Within r2SCAN with spin–orbit coupling, YP5 [P21/m] (remark: The undoped crystal's own electrons and holes change the coefficient by 10 μV/K or more up to 10¹⁹ per cm³ at 600 K and up to 10²⁰ at 900 K, and the second set's often at heavier doping and lower temperature too. Those values, of which some even have their sign reversed, hang on the gap, and on giving electrons and holes the same relaxation time. r2SCAN usually makes a gap too narrow. HSE06 gives these bands a gap of 0.70 eV) is found to have an undoped Seebeck coefficient at 600 K of -124 μV K⁻¹ and an undoped Seebeck coefficient at 900 K of -121 μV K⁻¹. Within r²SCAN, MnRh4Zn2Sn [P4/mmm] is found to have a 3d orbital population per Mn atom (occupied states) of 5.5, a Mn 3d-band center vs. E_F (occupied states) of -2.78 eV, a 4d orbital population per Rh atom (occupied states) of 8.6, a Rh 4d-band center vs. E_F (occupied states) of -2.41 eV, a 3d orbital population per Zn atom (occupied states) of 10 and a Zn 3d-band center vs. E_F (occupied states) of -7.07 eV. K₂Cu₂PuSe₄ [No. 12] was studied in r2SCAN+rVV10 shifted to the HSE06 gap, where its static index of refraction (electronic only) equals 3.01, its clamped-ion dielectric permittivity ε(∞) equals 9.03, its real part of the complex refractive index at 589 nm equals 2.37, its long-wavelength Δn equals 1.018, its birefringence at 589 nm equals 0.632 and its direct absorption edge (α = 1 μm⁻¹) equals 0.85 eV. Within r2SCAN+rVV10, C18H17BrN2O2 [P21] is found to have a mean atomic volume of 9.3 Å^3/atom. Within HSE06 with spin–orbit coupling, CoSb2-type rhodium diphosphide is found to have an intrinsic carrier concentration n_i at T = 600 K of 6.8e+16 cm⁻³ and an intrinsic carrier concentration n_i at T = 900 K of 1.8e+18 cm⁻³. Within PBEsol+D3(BJ)+SOC, In₃Al₃P₂As₄ [No. 156] (remark: doubtful: it includes the strain energy of another functional's geometry) is found to have a formation energy per atom of -0.23 eV per atom. Within GW (G0W0 from r2SCAN), BeCN₂ [No. 122] is found to have a computed energy gap of 7.27 eV. Al₃As₂Sb [No. 44] was studied in PBEsol+D3, where its average electron effective mass equals 0.32 mₑ.